Q: What does r2SCAN meta-GGA give for tetragonal In3Ni (space group P42/mnm)?
A: The volume of the unit cell (Z = 4) is 338.4 Å³.

Q: What does DFT (PBEsol) give for Ce2AgAuSi2 (space group P3m1)?
A: The volume of the unit cell (6 atoms) is 126.8 Å³ and the volume per atom is 21.13 Å³.